La5SbTe4 (space group I4/m) by r2SCAN+rVV10 -> crystallographic density D_x 6.49 g/cm^3, energy above the convex hull of competing phases 1 meV per atom, atomisation energy per atom 5.19 eV atom⁻¹, total density of states (TDOS) at E_F 0.59 per eV per atom
C2H6N10O2 (space group P-1), (001) plane strained biaxially by -1% by HSE06+D3 -> maximum distance from O to its first-shell neighbors 1.303 Å, ε_zz (z normal to the (001) plane) 0.232 %
AuCa2CuN (space group P21/m) by r²SCAN -> plasma frequency 3.20 eV, root-mean-square Fermi velocity 4.01 ×10⁵ m/s, ρλ 25.6 ×10⁻¹⁶ Ω m², min. plasma freq. 1.17 eV, maximum plasma frequency 5.11 eV, ρλ along the most favorable axis 12.2 ×10⁻¹⁶ Ω m²
FeMnV3 (space group C2/m) by r²SCAN -> N_3d(E_F) of V in states/(eV·V atom) 0.84, N_3d(E_F) of Mn in states/(eV·Mn atom) 0.53, N_3d(E_F) of Fe in states/(eV·Fe atom) 0.59
Ca3S2Te (space group P-3m1) by r2SCAN+rVV10 -> average phonon frequency of the Ca atoms 178 1/cm, average phonon frequency of the Te atoms 105 1/cm, average phonon frequency of the S atoms 204 1/cm
AgGaHg2Te4 (space group I-42m), (001) plane strained biaxially by +1.2% by r2SCAN+D3(BJ)-ATM+SOC -> average volume per atom 32.6 A^3/atom
EuHgPt4 (space group F-43m) by r²SCAN -> average partial charge on europium by Bader partitioning 1.52 e, average partial charge on platinum by Bader partitioning -0.41 e, average partial charge on mercury by Bader partitioning 0.13 e
YRuSi (space group Pnma), (010) surface, 8.6 Å film by BEEF-vdW -> WF 3.88 eV
AgCeCl6Cs2 (space group Fm-3m) by r2SCAN+U -> nearest-neighbour Ag–Cl distance 2.72 Å, nearest-neighbour Ce–Cl distance 2.74 Å, nearest-neighbour Cs–Cl distance 3.86 Å
Cl4Fr2Se (space group I4/mmm) by r2SCAN+rVV10 -> energy above the convex hull 61 meV per atom, crystallographic density D_x 4.13 g/cm^3, ΔE_f with SOC -1.497 eV atom⁻¹
AlSiTe (space group R-3m) by HSE06, on optB86b-vdW's cells -> ΔE_g (HSE06) at 1% in-plane tensile strain 3.0 meV
Co3Ir (space group Pmm2), Ir-193 Mossbauer data by r²SCAN -> Ir Mössbauer isomer shift with respect to iridium metal 0.98 mm/s
AsRb3S2SeTe (space group Pnma) by HSE -> formation energy from the elements -0.88 eV atom⁻¹
GaNb3O9 (space group Pmc21), holes by r2SCAN + SOC -> S at carrier concentration 1e+18 cm⁻³ and T = 600 K 765 μV K⁻¹, S at carrier concentration 1e+19 cm⁻³ and T = 600 K 566 μV K⁻¹, S at carrier concentration 1e+20 cm⁻³ and T = 600 K 368 μV K⁻¹, S at carrier concentration 1e+21 cm⁻³ and T = 600 K 175 μV K⁻¹
ZrSnS4, neutral Zr vacancy in a sheet, 36-atom cell by HSE -> calculated widest gap in the density of states around E_F 2.131 eV, calculated energy gap between occupied and unoccupied states 2.131 eV
CaO4W (space group I41/a), +6.75% [110]/[001] shear strain by HSE06+BSE -> binding energy of the first direct exciton 1.404 eV, optical gap (lowest bright exciton) 4.472 eV, optical reflectivity at a wavelength of 589 nm 12.01 %, n at 589 nm 2.061 [observed: unstrained CaO4W (tetragonal, I41/a): refractive index 1.92 (anisotropic)]
Ir2Sn2Sr (space group I4/mmm) by r²SCAN -> imaginary part of the interband dielectric function at 3 eV 8.5, imaginary part of the interband dielectric function at 5 eV 7.5
OS3Sc8Se4 (space group R-3m) by r²SCAN -> reflectance at 450 nm 24 %, reflectance at 550 nm 48 %, reflectance at 633 nm 56 %, reflectance at 650 nm 56 %
Sb2S3(100) (Pnma)/ZnIn2Se4(100) (I-4) heterojunction by r2SCAN+rVV10 with HSE06 band edges -> ΔE_v (Sb2S3 relative to ZnIn2Se4) 0.96 eV, ΔE_c (Sb2S3 relative to ZnIn2Se4) 0.93 eV
FeRhSe4 (space group P21/c) by r²SCAN -> N_3d(E_F) of Fe in states/(eV·Fe atom) 0.54, N_4d(E_F) of Rh in states/(eV·Rh atom) 0.32, N_4p(E_F) of Se in states/(eV·Se atom) 0.13
Ag2CuTi (space group Pmmn) by r²SCAN -> maximum on-site magnetic moment 0.69 μB, net magnetization 0.00 T, magnitude of the spin polarization at the Fermi level 0.00 %, energetic preference for ferromagnetism over the lowest-lying alternative ordering -32 meV per magnetic atom
Zr2Ni–InAlAs2(001) interface by r²SCAN -> γ_int -0.30 J/m2
ordered Hf0.5Zr0.375Ti0.125 (space group Pmm2) by r²SCAN -> hyperbolic window width 0.00 eV, average imaginary part of the interband relative permittivity (800–2500 nm) 41
L21 MgNi2Sn(1 0 0) surface, half a plane of Ni termination above MgSn by r²SCAN -> WF 4.23 eV
As2Ni4Tb (space group P42/mnm) by r²SCAN -> formation energy from the elements -0.66 eV atom⁻¹
Bi3HfPbPt4Y3 (space group P-43m), start: r²SCAN by G0W0's levels and their symmetry (from r2SCAN, with HSE06's spin-orbit coupling) -> G0W0 class margin 0.71 eV, E_inv (G0W0, negative for inverted bands) -0.71 eV
Bi2CuGa3Se2 (space group P-4m2) by HSE -> B_0 51 GPa
ErPm2Te6Tl3 (space group C2/m) by r2SCAN+rVV10 shifted to the HSE06 gap (remark: 4f levels left out) -> calculated absorption edge offset above E_g 1.28 eV, direct optical absorption onset E_onset at 10 μm⁻¹ 2.73 eV, direct absorption coefficient at 589 nm 0.16 per μm, theoretical maximum power conversion efficiency of a 0.5 μm thick solar cell from direct absorption 6.2 %
InTe (space group R3m) by r2SCAN+rVV10 shifted to the HSE06 gap -> real part of the refractive index at 589 nm with the electric field perpendicular to c 3.46, refractive index for 589 nm light polarised parallel to the c-axis 3.54
Cr2VMoO6 (space group R3), at 600 K by r2SCAN+U -> κ_ph ∥ a 7.6 W/m-K, lattice thermal conductivity along the b axis 7.6 W/m-K, lattice thermal conductivity κ_l in the c direction 7.8 W/m-K
ordered In0.8Al0.2P0.4As0.6 (space group Imm2), neutral antisite arsenic on the indium sublattice (AsIn) (site 3 of 4), 30-atom simulation cell by HSE -> calculated widest gap in the density of states around E_F 0.768 eV, calculated energy gap between occupied and unoccupied states 0.768 eV
O3PbZr (space group Pnma), conduction electrons by HSE06 + SOC -> maximum power factor per unit relaxation time (PF/τ) at 600 K 19 ×10¹⁰ W/(m K² s), maximum power factor per unit relaxation time (PF/τ) at 900 K 34 ×10¹⁰ W/(m K² s)